DFT-r2SCAN run on MgAl2SiAs4 (I-4) finished: volume of the unit cell = 370.2 Å³, number of atoms in the cell = 16